Task: estimate the r²SCAN result for CaIrIn (No. 62).
Answer: V/N 21.8 Å³/atom

Q: What does r²SCAN give for ScRhCu4 (No. 216)?
A: The unscreened free-carrier plasma energy ħω_p is 3.90 eV, the lowest plasmon excitation energy is 7.72 eV, the solar absorptance of an opaque sample is 37 %, the VLT (10 nm film) is 17 % and the average interband ε₂ between 800 and 2500 nm is 44.

Q: What does PBEsol give for the (100) surface of rock salt HfN?
A: The E_vac − E_F is 2.34 eV.
When HfN (Fm-3m) is measured, the work function is 3.7 eV.

Task: estimate the r²SCAN result for BiZnO2F (No. 99).
Answer: elastic shear modulus 30.6 GPa, Young's modulus 80.1 GPa, Poisson ratio 0.31, density ρ 7.47 g/cm3, bulk modulus (K) 59.6 GPa and universal anisotropy index A^U 2.9

Q: What does HSE06 give for KLi2As (No. 59)?
A: The calculated E_g^dir is 1.37 eV and the calculated band gap with SOC is 1.36 eV.

Task: estimate the r²SCAN result for TaMn2Al5 (I4/mmm).
Answer: real dielectric function ε_1(633 nm) 3.0 and imaginary part of the relative permittivity at 633 nm 25

Task: estimate the r2SCAN+rVV10 result for amorphous Si0.52Al0.35B0.13Ox (remark: a learned potential made the glass).
Answer: density ρ 2.36 g/cm3

Task: estimate the r²SCAN result for HfZrAg2Ge4 (No. 99).
Answer: calculated band gap with SOC 0.00 eV

Q: What does r²SCAN give for Ca3SiN (No. 221)?
A: The magnetic moment per atom is 0.12 μB/atom.

Task: estimate the r2SCAN+U result for Fe3O4 (P21).
Answer: minimum iron–oxygen bond distance d_min 1.86 angstrom

Task: estimate the r2SCAN+rVV10 result for Tl3CrU3S8 (No. 166).
Answer: Cr local moment 3.06 μB and U local moment 2.26 μB

Q: What does r2SCAN+DMFT at 600 K with a fixed double counting, paramagnetic give for Fe4CoPd6Pt7 (No. 25) (double counting: fixed, kelvin: 600)?
A: The paramagnetic DMFT band gap is 0.0 eV, the largest screened local moment along one axis from paramagnetic DMFT is 2.85 μB and the largest DMFT instantaneous on-site magnetic moment (z component) is 3.01 μB.

Task: estimate the PET-MAD-S 1.6+D3(BJ) (machine-learned potential) result for In3P2Sb (P-4m2).
Answer: lowest q = 0 optical phonon frequency ν_opt (minus sign if imaginary) 32.23 cm^-1

Q: What does r²SCAN give for Sr2Pd6GaSi (No. 12)?
A: The CIE L* is 76, the colour parameter a* is 1, the CIELAB b* (+ yellow, − blue) is -4 and the CIELAB chroma C* is 4.

Task: estimate the r²SCAN result for Hf3Ni4Si2 (P-62m).
Answer: average partial charge on hafnium by Bader partitioning 1.61 e, average partial charge on nickel by Bader partitioning -0.63 e and average partial charge on silicon by Bader partitioning -1.17 e

Task: estimate the r²SCAN result for Ni5Pt6In (No. 10).
Answer: g(E_F) 0.81 per eV per atom

Q: What does HSE06 + SOC give for mobile electrons in SrAl4Sb2O12 (No. 87)?
A: The absolute Seebeck coefficient S(T = 600 K) at doping level N = 1e+18 cm⁻³ is -474 μV/K, the absolute Seebeck coefficient S(T = 600 K) at doping level N = 1e+19 cm⁻³ is -280 μV/K and the absolute Seebeck coefficient S(T = 600 K) at doping level N = 1e+20 cm⁻³ is -111 μV/K.

Task: estimate the r2SCAN+U and PBEsol+U result for CaFeTeO6 (P312).
Answer: high-frequency dielectric constant 6.12, ionic contribution to the dielectric constant 7.70, n 2.47, birefringence 0.771, normal-incidence reflectivity from ε_∞ 0.180 and α_e 17.2 Å³ per formula unit

Task: estimate the r²SCAN result for the (131) surface of ScZr5N6 (No. 12).
Answer: E_vac − E_F 2.02 eV

Task: estimate the r²SCAN result for Ag2Cr3TaS8 (No. 53).
Answer: effective mass of electrons 0.71 mₑ

Q: What does r²SCAN give for Sc2Co5NiB2 (P4/mbm)?
A: The g(E_F) is 0.48 per eV per atom.

Task: estimate the r²SCAN result for Cu3Zn2Al8 (No. 65).
Answer: CIE L* 86, colour parameter a* -3, CIELAB b* (+ yellow, − blue) -2 and CIELAB chroma C* 4

Q: What does r2SCAN+rVV10 give for Sc6As5Te (C2/m)?
A: The V/N is 21.1 Å³/atom.

Q: What does r2SCAN+rVV10 give for LaAg2Sb2 (No. 63)?
A: The unscreened free-carrier plasma energy ħω_p is 4.18 eV, the lowest principal unscreened plasma frequency is 2.15 eV, the lowest plasmon excitation energy is 12.47 eV, the solar absorptance of an opaque sample is 46 %, the VLT (10 nm film) is 28 % and the hyperbolic spectral bandwidth Δ(ħω) is 0.15 eV.

Q: What does r2SCAN+rVV10 give for C12H8AgN3O5 (No. 2)?
A: The mean atoms-in-molecules (AIM) basin volume for Ag is 19.4 Å3, the mean atoms-in-molecules (AIM) basin volume for C is 9.1 Å3, the mean atoms-in-molecules (AIM) basin volume for O is 14.5 Å3, the mean atoms-in-molecules (AIM) basin volume for N is 11.3 Å3 and the mean atoms-in-molecules (AIM) basin volume for H is 5.1 Å3.

Q: What does PBEsol give for TiNbSi4 (No. 22)?
A: The a is 4.782 angstrom, the length of lattice vector b is 8.254 angstrom, the length of lattice vector c is 8.571 angstrom, the density ρ is 4.970 g/cm3, the ⟨d_NN⟩ is 2.533 angstrom and the shortest interatomic distance is 2.517 angstrom.

Task: estimate the r2SCAN+rVV10 result for RbAgIBr6 (Imm2).
Answer: V/N 34.6 Å³/atom

Task: estimate the r²SCAN result for CaPt(BO3)2 (R-3) (at 600 K).
Answer: median group velocity of heat-carrying phonons along the direction of highest thermal conductivity 2.7 km s⁻¹ and median lifetime of the phonons responsible for heat conduction along the easiest heat-flow direction 6.8 ps

Q: What does r²SCAN give for YNiAl4 (No. 63)?
A: The density ρ is 4.15 g/cm3, the signed distance to the hull of all other phases (positive above) is -3 meV per atom, the cohesive energy is 4.44 eV atom⁻¹ and the electronic DOS g(E_F) is 0.32 per eV per atom.

Task: estimate the r²SCAN result for the (100) surface of zircon-type ScPO4 (I41/amd).
Answer: surface ionisation energy 7.93 eV

Q: What does r2SCAN+rVV10 give for C12H14Br2CdN2 (No. 14)?
A: The Br-site V_zz is -14.0 ×10²¹ V/m², the bromine electric field gradient (EFG) asymmetry parameter is 0.08, the abs(C_Q) for Br is 105 MHz and the highest nuclear quadrupole resonance frequency of bromine is 52.5 MHz.

Q: What does PBEsol give for B19 MoRh (Pmma) (+4.5% shear strain between [100] and [001])?
A: The lowest q = 0 optical phonon frequency ν_opt (minus sign if imaginary) is 110.3 cm^-1.